Task: estimate the r2SCAN result for Gd2 S3 (space group No. 62).
Answer: phonon free energy Fph(50 K) 33 meV/atom, phonon free energy Fph(100 K) 29 meV/atom, phonon free energy Fph(200 K) 11 meV/atom, phonon free energy Fph(298 K) -17 meV/atom, phonon free energy Fph(600 K) -147 meV/atom and phonon free energy Fph(1000 K) -379 meV/atom

Task: estimate the r2SCAN+rVV10 result for Pb1 S3 Sn1 (space group No. 62).
Answer: phonon free energy Fph(50 K) 32 meV/atom, phonon free energy Fph(100 K) 27 meV/atom, phonon free energy Fph(200 K) 7 meV/atom, phonon free energy Fph(298 K) -24 meV/atom, phonon free energy Fph(600 K) -162 meV/atom and phonon free energy Fph(1000 K) -404 meV/atom

Q: What does r2SCAN give for NaHSO4·H2O (space group No. 9)?
A: The phonon free energy Fph(50 K) is 154 meV/atom, the phonon free energy Fph(100 K) is 152 meV/atom, the phonon free energy Fph(200 K) is 143 meV/atom, the phonon free energy Fph(298 K) is 129 meV/atom, the phonon free energy Fph(600 K) is 58 meV/atom and the phonon free energy Fph(1000 K) is -80 meV/atom.

Q: What does r2SCAN give for rock-salt ScN (space group Fm-3m)?
A: The phonon free energy Fph(50 K) is 71 meV/atom, the phonon free energy Fph(100 K) is 70 meV/atom, the phonon free energy Fph(200 K) is 65 meV/atom, the phonon free energy Fph(298 K) is 53 meV/atom, the phonon free energy Fph(600 K) is -19 meV/atom and the phonon free energy Fph(1000 K) is -171 meV/atom.

Task: estimate the r2SCAN+rVV10 result for Ag2 Hg1 S1 Sn1 Te3 (space group No. 8).
Answer: phonon free energy Fph(50 K) 18 meV/atom, phonon free energy Fph(100 K) 9 meV/atom, phonon free energy Fph(200 K) -24 meV/atom, phonon free energy Fph(298 K) -69 meV/atom, phonon free energy Fph(600 K) -248 meV/atom and phonon free energy Fph(1000 K) -547 meV/atom

Task: estimate the r2SCAN+rVV10 result for F5 Sb1 (space group No. 15).
Answer: phonon free energy Fph(50 K) 58 meV/atom, phonon free energy Fph(100 K) 55 meV/atom, phonon free energy Fph(200 K) 41 meV/atom, phonon free energy Fph(298 K) 19 meV/atom, phonon free energy Fph(600 K) -86 meV/atom and phonon free energy Fph(1000 K) -281 meV/atom

Q: What does r2SCAN give for Ge1 Ir1 V1 (space group No. 216)?
A: The phonon free energy Fph(50 K) is 37 meV/atom, the phonon free energy Fph(100 K) is 35 meV/atom, the phonon free energy Fph(200 K) is 20 meV/atom, the phonon free energy Fph(298 K) is -5 meV/atom, the phonon free energy Fph(600 K) is -124 meV/atom and the phonon free energy Fph(1000 K) is -340 meV/atom.

Q: What does r2SCAN+rVV10 give for K2Na(CO3)(HCO3)·2H2O (space group No. 62)?
A: The phonon free energy Fph(50 K) is 149 meV/atom, the phonon free energy Fph(100 K) is 147 meV/atom, the phonon free energy Fph(200 K) is 137 meV/atom, the phonon free energy Fph(298 K) is 121 meV/atom, the phonon free energy Fph(600 K) is 45 meV/atom and the phonon free energy Fph(1000 K) is -99 meV/atom.

Q: What does r2SCAN+rVV10 give for Ca1 S8 Sr1 Y4 (space group No. 160)?
A: The phonon free energy Fph(50 K) is 35 meV/atom, the phonon free energy Fph(100 K) is 31 meV/atom, the phonon free energy Fph(200 K) is 14 meV/atom, the phonon free energy Fph(298 K) is -14 meV/atom, the phonon free energy Fph(600 K) is -141 meV/atom and the phonon free energy Fph(1000 K) is -368 meV/atom.

Task: estimate the r2SCAN+rVV10 result for La1 Rb1 Se4 (space group No. 125).
Answer: phonon free energy Fph(50 K) 21 meV/atom, phonon free energy Fph(100 K) 14 meV/atom, phonon free energy Fph(200 K) -14 meV/atom, phonon free energy Fph(298 K) -53 meV/atom, phonon free energy Fph(600 K) -217 meV/atom and phonon free energy Fph(1000 K) -494 meV/atom

Q: What does r2SCAN give for Ga1 O1 Sc3 (space group No. 221)?
A: The phonon free energy Fph(50 K) is 45 meV/atom, the phonon free energy Fph(100 K) is 42 meV/atom, the phonon free energy Fph(200 K) is 29 meV/atom, the phonon free energy Fph(298 K) is 6 meV/atom, the phonon free energy Fph(600 K) is -104 meV/atom and the phonon free energy Fph(1000 K) is -309 meV/atom.

Task: estimate the r2SCAN+rVV10 result for Ca1 Sr5 Te6 (space group No. 12).
Answer: phonon free energy Fph(50 K) 18 meV/atom, phonon free energy Fph(100 K) 11 meV/atom, phonon free energy Fph(200 K) -18 meV/atom, phonon free energy Fph(298 K) -59 meV/atom, phonon free energy Fph(600 K) -228 meV/atom and phonon free energy Fph(1000 K) -513 meV/atom

Q: What does r2SCAN give for Ca1 Ga2 Ni1 (space group No. 63)?
A: The phonon free energy Fph(50 K) is 29 meV/atom, the phonon free energy Fph(100 K) is 25 meV/atom, the phonon free energy Fph(200 K) is 5 meV/atom, the phonon free energy Fph(298 K) is -25 meV/atom, the phonon free energy Fph(600 K) is -162 meV/atom and the phonon free energy Fph(1000 K) is -403 meV/atom.

Q: What does r2SCAN give for Ag1 O6 W1 Zn2 (space group No. 1)?
A: The phonon free energy Fph(50 K) is 61 meV/atom, the phonon free energy Fph(100 K) is 59 meV/atom, the phonon free energy Fph(200 K) is 47 meV/atom, the phonon free energy Fph(298 K) is 27 meV/atom, the phonon free energy Fph(600 K) is -71 meV/atom and the phonon free energy Fph(1000 K) is -257 meV/atom.

Task: estimate the r2SCAN+U result for F7 V1 Y1 (space group No. 14).
Answer: phonon free energy Fph(50 K) 55 meV/atom, phonon free energy Fph(100 K) 53 meV/atom, phonon free energy Fph(200 K) 41 meV/atom, phonon free energy Fph(298 K) 21 meV/atom, phonon free energy Fph(600 K) -78 meV/atom and phonon free energy Fph(1000 K) -267 meV/atom

Q: What does r2SCAN+U give for orthorhombic TmCoO3?
A: The phonon free energy Fph(50 K) is 71 meV/atom, the phonon free energy Fph(100 K) is 70 meV/atom, the phonon free energy Fph(200 K) is 63 meV/atom, the phonon free energy Fph(298 K) is 48 meV/atom, the phonon free energy Fph(600 K) is -31 meV/atom and the phonon free energy Fph(1000 K) is -191 meV/atom.

Q: What does r2SCAN+rVV10 give for Ge1 Se3 Tl2 (space group No. 2)?
A: The phonon free energy Fph(50 K) is 17 meV/atom, the phonon free energy Fph(100 K) is 6 meV/atom, the phonon free energy Fph(200 K) is -29 meV/atom, the phonon free energy Fph(298 K) is -75 meV/atom, the phonon free energy Fph(600 K) is -262 meV/atom and the phonon free energy Fph(1000 K) is -569 meV/atom.

Q: What does r2SCAN give for body-centered cubic Mo?
A: The phonon free energy Fph(50 K) is 36 meV/atom, the phonon free energy Fph(100 K) is 34 meV/atom, the phonon free energy Fph(200 K) is 20 meV/atom, the phonon free energy Fph(298 K) is -5 meV/atom, the phonon free energy Fph(600 K) is -123 meV/atom and the phonon free energy Fph(1000 K) is -338 meV/atom.

Q: What does r2SCAN give for N5 Si3 Y1 (space group No. 19)?
A: The phonon free energy Fph(50 K) is 102 meV/atom, the phonon free energy Fph(100 K) is 101 meV/atom, the phonon free energy Fph(200 K) is 96 meV/atom, the phonon free energy Fph(298 K) is 85 meV/atom, the phonon free energy Fph(600 K) is 24 meV/atom and the phonon free energy Fph(1000 K) is -107 meV/atom.

Task: estimate the r2SCAN+rVV10 result for Bi1 F8 Ta1 (space group No. 11).
Answer: phonon free energy Fph(50 K) 49 meV/atom, phonon free energy Fph(100 K) 45 meV/atom, phonon free energy Fph(200 K) 29 meV/atom, phonon free energy Fph(298 K) 4 meV/atom, phonon free energy Fph(600 K) -112 meV/atom and phonon free energy Fph(1000 K) -322 meV/atom

Task: estimate the r2SCAN result for Ge1 O1 S1 Sr1 (space group No. 57).
Answer: phonon free energy Fph(50 K) 41 meV/atom, phonon free energy Fph(100 K) 38 meV/atom, phonon free energy Fph(200 K) 22 meV/atom, phonon free energy Fph(298 K) -3 meV/atom, phonon free energy Fph(600 K) -123 meV/atom and phonon free energy Fph(1000 K) -340 meV/atom

Q: What does r2SCAN give for Au3 Ba4 Si20 (space group No. 223)?
A: The phonon free energy Fph(50 K) is 44 meV/atom, the phonon free energy Fph(100 K) is 40 meV/atom, the phonon free energy Fph(200 K) is 25 meV/atom, the phonon free energy Fph(298 K) is 0.0 meV/atom, the phonon free energy Fph(600 K) is -117 meV/atom and the phonon free energy Fph(1000 K) is -329 meV/atom.

Task: estimate the r2SCAN result for jadeite (NaAlSi2O6).
Answer: phonon free energy Fph(50 K) 94 meV/atom, phonon free energy Fph(100 K) 93 meV/atom, phonon free energy Fph(200 K) 88 meV/atom, phonon free energy Fph(298 K) 78 meV/atom, phonon free energy Fph(600 K) 14 meV/atom and phonon free energy Fph(1000 K) -122 meV/atom

Q: What does r2SCAN give for Ge1 Si1 (space group No. 51)?
A: The phonon free energy Fph(50 K) is 49 meV/atom, the phonon free energy Fph(100 K) is 46 meV/atom, the phonon free energy Fph(200 K) is 34 meV/atom, the phonon free energy Fph(298 K) is 13 meV/atom, the phonon free energy Fph(600 K) is -92 meV/atom and the phonon free energy Fph(1000 K) is -289 meV/atom.

Q: What does r2SCAN give for Ag1 F5 Rb2 (space group No. 123)?
A: The phonon free energy Fph(50 K) is 33 meV/atom, the phonon free energy Fph(100 K) is 28 meV/atom, the phonon free energy Fph(200 K) is 6 meV/atom, the phonon free energy Fph(298 K) is -27 meV/atom, the phonon free energy Fph(600 K) is -168 meV/atom and the phonon free energy Fph(1000 K) is -414 meV/atom.

Q: What does r2SCAN give for filled skutterudite ThFe4P12?
A: The phonon free energy Fph(50 K) is 58 meV/atom, the phonon free energy Fph(100 K) is 57 meV/atom, the phonon free energy Fph(200 K) is 50 meV/atom, the phonon free energy Fph(298 K) is 35 meV/atom, the phonon free energy Fph(600 K) is -51 meV/atom and the phonon free energy Fph(1000 K) is -221 meV/atom.

Task: estimate the r2SCAN+rVV10 result for S2 Se1 Sr6 Te3 (space group No. 12).
Answer: phonon free energy Fph(50 K) 22 meV/atom, phonon free energy Fph(100 K) 16 meV/atom, phonon free energy Fph(200 K) -9 meV/atom, phonon free energy Fph(298 K) -46 meV/atom, phonon free energy Fph(600 K) -203 meV/atom and phonon free energy Fph(1000 K) -472 meV/atom

Q: What does r2SCAN give for Al4 Co3 Fe1 (space group No. 123)?
A: The phonon free energy Fph(50 K) is 51 meV/atom, the phonon free energy Fph(100 K) is 50 meV/atom, the phonon free energy Fph(200 K) is 42 meV/atom, the phonon free energy Fph(298 K) is 24 meV/atom, the phonon free energy Fph(600 K) is -69 meV/atom and the phonon free energy Fph(1000 K) is -250 meV/atom.

Task: estimate the r2SCAN+U result for Fe1 Mg2 O6 Pt1 (space group No. 146).
Answer: phonon free energy Fph(50 K) 69 meV/atom, phonon free energy Fph(100 K) 68 meV/atom, phonon free energy Fph(200 K) 61 meV/atom, phonon free energy Fph(298 K) 47 meV/atom, phonon free energy Fph(600 K) -30 meV/atom and phonon free energy Fph(1000 K) -189 meV/atom

Task: estimate the r2SCAN result for Ca1 Ga2 S2 Se2 (space group No. 66).
Answer: phonon free energy Fph(50 K) 33 meV/atom, phonon free energy Fph(100 K) 29 meV/atom, phonon free energy Fph(200 K) 10 meV/atom, phonon free energy Fph(298 K) -20 meV/atom, phonon free energy Fph(600 K) -154 meV/atom and phonon free energy Fph(1000 K) -390 meV/atom

Q: What does r2SCAN give for Cu2 S3 Sr2 (space group No. 12)?
A: The phonon free energy Fph(50 K) is 30 meV/atom, the phonon free energy Fph(100 K) is 26 meV/atom, the phonon free energy Fph(200 K) is 5 meV/atom, the phonon free energy Fph(298 K) is -26 meV/atom, the phonon free energy Fph(600 K) is -164 meV/atom and the phonon free energy Fph(1000 K) is -407 meV/atom.

Q: What does r2SCAN+rVV10 give for Ge1 I6 Mg2 (space group No. 162)?
A: The phonon free energy Fph(50 K) is 18 meV/atom, the phonon free energy Fph(100 K) is 10 meV/atom, the phonon free energy Fph(200 K) is -20 meV/atom, the phonon free energy Fph(298 K) is -62 meV/atom, the phonon free energy Fph(600 K) is -235 meV/atom and the phonon free energy Fph(1000 K) is -524 meV/atom.